Simulation summary

DFT-PBEsol run on HfNbB3 in Cmcm finished: conventional cell volume = 206.4 Å³, number of formula units Z = 4
DFT-r2SCAN run on Al6O3(PO4)4 in C2 finished: unit cell volume = 744.7 Å³, number of atoms in the cell = 58
DFT-PBEsol run on MgSi2O5 in Cmcm finished: unit cell volume = 304.0 Å³, number of formula units Z = 4
DFT-r2SCAN run on SrAl2Te2S2 in R-3m finished: volume of the unit cell (hexagonal axes) = 641.1 Å³, number of formula units Z = 3
PET-OMat-S (machine-learned potential) run on TiGeSi in F222 finished: volume of the conventional unit cell (24 atoms) = 363.9 Å³
DFT-PBEsol run on gamma-HMnO2 in P21/c (remark: not the ground state) finished: cell volume V (Z = 4) = 130.5 Å³
r2SCAN+rVV10 run on YAu4P2F in P21/m finished: cell volume (16 atoms) = 286.2 Å³
r2SCAN+D4 run on OH2I2 in Cm finished: unit cell volume (Z = 2) = 263.0 Å³